{"formula": "L10 MnIr", "xc": "r2SCAN + SOC", "m_orb(Mn) for M ∥ c [Bohr magnetons]": 0.046, "Mn orbital magnetic moment (spin quantization axis along a) [Bohr magnetons]": 0.067}
{"formula": "LaIn2Ge", "sg": "P4mm", "xc": "r2SCAN", "ε″ (interband, 3 eV)": 22, "ε″ (interband, 5 eV)": 7.1}